Computed values

Formula  Space group  Case  Method  Result
Sr3GeO5  P4/ncc  electrons  r2SCAN + spin-orbit coupling  thermoelectric power at 900 K and a carrier density of 1e+18 cm⁻³ -523 μV K⁻¹; thermoelectric power at 900 K and a carrier density of 1e+19 cm⁻³ -327 μV K⁻¹; thermoelectric power at 900 K and a carrier density of 1e+20 cm⁻³ -147 μV K⁻¹
monoclinic hafnium oxide  -  nitrogen substituting for oxygen next to nitrogen substituting for oxygen  PBE0  transition level ε(4+/3+) measured from the VBM 1.71 eV; transition level ε(3+/2+) measured from the VBM 2.47 eV; transition level ε(2+/+) measured from the VBM 2.90 eV; transition level ε(+/2-) measured from the VBM 3.00 eV